Calculated properties

At the r2SCAN meta-GGA level, rhombohedral Sr3MoO6 [R-3, rhombohedral] shows a cell volume V (hexagonal axes) of 955.8 Å³ and a number of atoms in the cell of 60.
According to DFT (PBEsol), trigonal NiPtF6 [P312, trigonal] has a cell volume V of 91.08 Å³, a number of atoms in the cell of 8 and a volume per atom of 11.38 Å³.
According to r2SCAN meta-GGA, monoclinic titanium orthosilicate [P2/c, monoclinic] has a cell volume V (12 atoms) of 107.1 Å³.
At the r2SCAN+rVV10 level, orthorhombic PbNi3O6 [Cmcm, orthorhombic] shows a cell volume V (Z = 4) of 482.4 Å³ and a volume per atom of 12.06 Å³.
At the DFT-LDA level, Cu3Au-type PdCu3 shows a cell volume V (4 atoms) of 47.24 Å³.
At the DFT (PBEsol) level, Ba2PdIn7 [P-4m2] shows a cell volume V of 276.8 Å³, a number of formula units Z of 1 and a volume per atom of 27.68 Å³.
According to optB86b-vdW, Ni2In-type caesium platinide has a cell volume V (6 atoms) of 266.2 Å³ and a volume per atom of 44.37 Å³.
According to DFT-LDA, cubic LaAu4Pd [F-43m, cubic] has a cell volume V (24 atoms) of 451.9 Å³.
At the r2SCAN meta-GGA level, Hf2NbMo3 [R-3m] shows a cell volume V (hexagonal axes, Z = 3) of 330.5 Å³.
According to DFT-LDA, rhombohedral MgPb3SnS5 [R3m, rhombohedral] has a cell volume V (hexagonal axes) of 685.6 Å³ and a number of atoms in the cell of 30.
At the HSEsol level, tetragonal SrCaZn [P4/nmm, tetragonal] shows a cell volume V (6 atoms) of 209.0 Å³ and a volume per atom of 34.83 Å³.
At the DFT (PBEsol) level, hcp Mg [P63/mmc] shows a cell volume V (2 atoms) of 44.99 Å³ and a volume per atom of 22.49 Å³.
At the HSE06+D3 level, rhombohedral AlSiTe3 [R-3, rhombohedral] shows a cell volume V (hexagonal axes, 30 atoms) of 801.9 Å³.
At the CHGNet 0.3.0 (machine-learned potential) level, tetragonal Ti2MnFe [P4/mmm, tetragonal] shows a cell volume V of 52.44 Å³ and a number of formula units Z of 1.
At the r2SCAN meta-GGA level, CaY4Al5 [P4/mmm] shows a cell volume V (Z = 1) of 237.7 Å³.
According to rVV10, molybdomenite (lead(II) selenite) has a cell volume V of 163.2 Å³, a number of formula units Z of 2 and a volume per atom of 16.32 Å³.
According to r2SCAN meta-GGA, hexagonal La3FeTl [P6_3/mmc, hexagonal] has a cell volume V (Z = 2) of 290.9 Å³ and a volume per atom of 29.09 Å³.
According to r2SCAN meta-GGA, Y3CBi [Pm-3m] has a cell volume V of 118.8 Å³ and a number of formula units Z of 1.
At the r2SCAN+rVV10 level, monoclinic Nb2Se5 [P2_1/m, monoclinic] shows a cell volume V (14 atoms) of 310.5 Å³.
At the r2SCAN meta-GGA level, full-Heusler Co2VGa shows a cell volume V (Z = 4) of 187.0 Å³.
At the WC level, cubic zirconium nitride fluoride [F-43m, cubic] shows a cell volume V (12 atoms) of 138.2 Å³.
At the HSE06 hybrid DFT level, SnGeO4 [Cmmm] shows a cell volume V of 127.6 Å³ and a number of atoms in the cell of 12.
According to GFN1-xTB (tight binding), rhombohedral Ga4AlN5 [R3m, rhombohedral] has a cell volume V (hexagonal axes) of 384.1 Å³, a number of formula units Z of 3 and a volume per atom of 12.80 Å³.
According to rVV10, trigonal Al3GaS4F4 [P3m1, trigonal] has a cell volume V of 232.1 Å³, a number of atoms in the cell of 12 and a volume per atom of 19.35 Å³.
At the r2SCAN meta-GGA level, Ca3Ir4Si4 [I-43m] shows a cell volume V of 408.8 Å³ and a number of formula units Z of 2.
According to TM, cubic ScPt7 [Fm-3m, cubic] has a cell volume V (32 atoms) of 490.4 Å³.
At the r2SCAN meta-GGA level, monoclinic AgGe10O16 [C2, monoclinic] shows a cell volume V (54 atoms) of 631.3 Å³.
According to MACE-MPA-0 (machine-learned potential), LaHf2Al4 [I4/mmm] has a cell volume V (Z = 2) of 289.1 Å³.
According to DFT-LDA, Al2Ti [Immm] has a cell volume V of 93.39 Å³ and a number of atoms in the cell of 6.
At the PBE+D3 level, tetragonal Li2InSb [P4/mmm, tetragonal] shows a cell volume V of 79.06 Å³ and a number of atoms in the cell of 4.
According to r2SCAN meta-GGA, SrGaPbH [P3m1] has a cell volume V of 91.84 Å³, a number of formula units Z of 1 and a volume per atom of 22.96 Å³.
According to r2SCAN+rVV10, triclinic C10H18O10Sr [P-1, triclinic] has a cell volume V (Z = 2) of 697.3 Å³.